DFT results

When TlCu(SeO4)(OH) (P21/m, monoclinic) is calculated with r2SCAN+rVV10, the averaged Tl self-IFC is 34 N/m, the averaged Cu self-IFC is 220 N/m, the averaged H self-IFC is 272 N/m, the averaged Se self-IFC is 883 N/m and the averaged O self-IFC is 277 N/m.